Simulation summary

| formula | space group | functional | result |
|---|---|---|---|
| Cs5LiBi2 | P63/mmc | r2SCAN+rVV10 | electrons per atom (filled shells, Cs 5p) 6.0; band centre from the valence band top (filled shells, Cs 5p) -9.97 eV; electrons per atom (filled shells, Bi 6s) 1.8; band centre from the valence band top (filled shells, Bi 6s) -9.09 eV; electrons per atom (filled shells, Bi 6p) 4.7; band centre from the valence band top (filled shells, Bi 6p) -0.52 eV |
| ordered Mg0.6Hg0.2Zn0.2Te | R3m | PBEsol | volume 32.5 Å³ per atom |